Calculated properties

Al8 Ir3 Th2 Ti1 in Cmcm; r²SCAN; ΔEf: -0.82 eV atom⁻¹
Al2 C2 Nb3 W1 in P3m1; PBEsol; bulk resistivity at room temperature: 17.9 μΩ cm
zinc-blende GaSb in F-43m; PBEsol; Vickers hardness (empirical model): 4.641 GPa; polycrystalline longitudinal elastic wave velocity vl: 4.076 km s⁻¹; aggregate shear-wave velocity VS: 2.350 km s⁻¹; Debye temperature (elastic): 254.1 K; vs experiment: Knoop hardness = 4.48 GPa (sphalerite, varies by 0.27 GPa with indenter orientation), longitudinal speed of sound = 4.26 km/s (298 K), transverse speed of sound = 2.52 km/s, Debye temperature = 265.5 K (sphalerite, from elastic constants, from elastic moduli, at 0 K)
Ge6 Mn6 Sm1 in P6/mmm; r²SCAN (remark: 4f moments left out); net magnetization: 0.00 Bohr magnetons per atom
ordered In0.5Ga0.5Br2 in Pnna; HSE06; theoretical minimum direct band gap: 3.24 eV
Li1 N1 in Immm; r²SCAN; ΔEf: -0.26 eV atom⁻¹
Al1 Li1 O2 in C2/m; r²SCAN; shear modulus: 141.7 GPa; modulus of elasticity in tension: 334 GPa
β-PbO2 in P42/mnm, at a pressure of 6 GPa; r²SCAN; unit-cell parameter a: 4.901 Å; length of lattice vector c: 3.404 Å; crystallographic density Dx: 9.715 g cm⁻³; mean nearest-neighbour (NN) spacing: 2.126 Å; smallest first-neighbour distance of lead: 2.126 Å; first-shell Pb bond distance (max.): 2.166 Å; vs experiment: PbO2 (rutile, P42/mnm) at ambient pressure: a = 4.93, c = 3.37 Å; PbO2 (tetragonal, P42/mnm) at ambient pressure: density = 9375 kg/m³, or 9.375 g/cm³ (293 K)
GdCrO4 zircon; r2SCAN+U; crystallographic density Dx: 5.56 g cm⁻³; formation energy ΔEcp relative to the most competing phases: -16 meV/atom
Hf5 Nb3 Te4 in P4mm; r2SCAN+D4; crystallographic density Dx: 9.78 g cm⁻³; formation energy ΔEcp relative to the most competing phases: 34 meV/atom; total density of states (TDOS) at EF: 0.74 per eV per atom
Ru2FeSi in Fm-3m, (110) surface, 6.3 Å film; PBEsol; work function Φ: 4.69 eV
B2 Na3 O6 Tb1 in P212121; r2SCAN, quasi-harmonic to first order; r²SCAN orientation-averaged coefficient of linear thermal expansion at 300 K: 6.9 ×10⁻⁶ K⁻¹; average Grüneisen parameter at 300 K (r2SCAN): 0.53; constant-volume thermal pressure coefficient at 300 K from the r2SCAN functional: 1.25 MPa/K; αa (300 K, r2SCAN): 28.4 ×10⁻⁶ K⁻¹; linear thermal expansion coefficient along the b axis at 300 K (r2SCAN): 33.4 ×10⁻⁶ K⁻¹; r²SCAN linear thermal expansion coefficient αc at 300 K: -41.0 ×10⁻⁶ K⁻¹
InZrF7 in P21; HSE06; theoretical minimum direct band gap: 7.44 eV
Sr1 Zn2 in P-62m; r²SCAN; net magnetization: 0.08 Bohr magnetons per atom
Cs2 O3 Ti1 in Cmce; r²SCAN; net magnetization: 0.00 Bohr magnetons per atom
B2 RuAl in Pm-3m; optB86b-vdW; ΔEf: -0.62 eV atom⁻¹; vs experiment: formation enthalpy = -120 kJ/mol
crystal of ZnTe with phosphorus doping of 10^17.4 per cm³, thermally annealed at 400 °C following 1000 °C growth at anion share 0.43 under hydrogen at 10^0 bar; HSE (33% exact exchange) defect energies in mass action; log10 of the free hole concentration p in cm⁻³: 17.42; log10 of the number of compensating elementary charges per cm³: 12.75; supersaturation of the dopant: -0.968 eV
Rh2B3 in P63/mmc; r²SCAN; average volume per atom: 9.7 Å^3/atom
Ca1 O4 W1 in I41/a; PBEsol; direction-averaged CLTE (PBEsol, full QHA, T = 300 K): 13.8 ×10⁻⁶ K⁻¹; PBEsol percentage of the other modes' thermal expansion cancelled at 300 K by phonons that stiffen on expansion: 0.0 %; PBEsol thermal pressure slope ΔPth/ΔT in the range 300–1000 K: 3.36 MPa/K; vs experiment: linear thermal expansion coefficient = 14.1 10⁻⁶/K (scheelite, polycrystal, 298 to 1123 K, dilatometry)
Be1 P2 Rb4 in R-3m; r2SCAN+rVV10; crystallographic density Dx: 2.77 g cm⁻³; formation energy ΔEcp relative to the most competing phases: -62 meV/atom; cohesive energy per atom: 2.53 eV atom⁻¹
ordered K0.5Li0.5Br in Cmcm; r2SCAN+rVV10; theoretical band-gap energy: 5.08 eV
Ge1 N4 Si2 in Cc, -1% biaxial strain parallel to (001); MACE-MPA-0 (machine-learned potential); strain energy: 3.135 meV/atom; average in-plane stress (σxx + σyy)/2 (tensile > 0): -4.906 GPa
As1 Ba2 Cl1 in R-3m; PBEsol (remark: doubtful); direction-averaged optical dielectric constant: 6.372; lattice thermal conductivity at 300 K, averaged over x, y and z: 1.508 W/mK; phonon thermal conductivity perpendicular to the c-axis at 300 K: 1.857 W/mK; κph ∥ c at 300 K: 0.810 W/mK; average κL at 300 K (isotopically pure): 1.512 W/mK; long-wavelength index of refraction (isotropic average): 2.524
Be1 Br5 Li1 Pd1 in Pm; r2SCAN+rVV10 (remark: without LO-TO splitting); highest Γ-point phonon frequency: 543 cm^-1
Ir2TaGa in I4/mmm; r²SCAN; ΔEf: -0.66 eV atom⁻¹
rutile IrO2; PBEsol; out-of-plane (c-axis) ρλ product: 15.46 10⁻¹⁶ Ω m²
ordered Mg0.5Zn0.5S in P-4m2; PET-MAD-S 1.6 (machine-learned potential); lattice thermal conductivity at 300 K, averaged over x, y and z: 21.78 W/mK; phonon thermal conductivity perpendicular to the c-axis at 300 K: 24.43 W/mK; κph ∥ c at 300 K: 16.50 W/mK; average κL at 300 K (isotopically pure): 23.07 W/mK
Ni1 Si2 in Fm-3m, at a pressure of 2 GPa; LDA; density of states N(E) averaged over approximately EF ± 0.2 eV: 0.288 states/eV per atom; mean Fermi speed: 6.628 10⁵ m/s
inverse perovskite K3AuO, -1.5% biaxial strain parallel to (001), zero out-of-plane strain; PBEsol+D3 (remark: doubtful); direction-averaged hole mass mh (harmonic mean): 1.711 m_0
zinc-blende ZnS in F-43m, +1.2% biaxial strain in the (001) plane; LDA; minimum optical phonon frequency ω_min at the Γ point (imaginary modes negative): 288.6 cm^-1
Br1 I1 N2 Ti2 in Pmm2; r2SCAN+D4; theoretical difference between the minimum direct gap and the fundamental band gap of the freestanding monolayer: 0.00 eV; isolated-layer ionization energy IE (work function if metallic): 5.73 eV; vacuum level offset ΔE_vac between the two sides of an isolated layer: 0.61 eV; theoretical band gap shift of the free-standing single layer relative to the bulk: 0.07 eV; 2D magnetization M2D of a freestanding layer: 0 μB per nm²
C1 N2 Nb1 Ta2 in P3m1; r²SCAN; average volume per atom: 11.0 Å^3/atom